Simulation summary

With PBE, we obtain for Cd4HgTe5 (Cm, No. 8) a calculated energy gap between occupied and unoccupied states of 0.137 eV.

Calculations on Al substituting for Si (site 1 of 2) in α-Si3N4 (P31c) (1 in 12) with PBE0 yield a calculated energy gap between occupied and unoccupied states of 0.000 eV.